LaOs2 (No. 194) was studied in vdW-DF-cx, where its formation energy equals -0.05 eV/atom.
BaLa2CuO5 (I4/mcm) was studied in r²SCAN, where its energy above hull equals 55 meV/atom, its cohesive energy equals 5.94 eV/atom and its density equals 6.74 g/cm³.